Computed values

P6$_{3}$/mmc molybdenum disulfide (0001) on a F$\bar{4}$3m gallium arsenide (110) substrate by r²SCAN+rVV10 → work of separation 0.259 J/m², shortest distance across 3.42 Å, interface dipole 0.150 eV
Ir$_{3}$Ta in No. 139 by DFT (PBEsol) → density of states within about 0.2 eV of the Fermi level 0.547 states/eV per atom, shear modulus (Hill average) 213.1 GPa, Young's modulus (Hill average) 531.8 GPa, elastic constant C11 555.9 GPa, elastic constant C12 256.8 GPa, elastic constant C13 240.8 GPa